When a two-dimensional crystal of NbCr2Se6 (C2/m, monoclinic) (1L nanosheet) is calculated with HISS, the calculated energy band gap is 0.00 eV.
When rhombohedral CsGeBr3 (R3m) is calculated with DFT-PBEsol, the calculated energy band gap is 0.63 eV.
We ran DFT-HSE06 on K3Mg2HgF9 (P-3m1, trigonal) and found that its calculated energy band gap is 5.55 eV.
We ran HSE12 on NiCu (Pmma, orthorhombic) and found that its calculated energy band gap is 0.00 eV.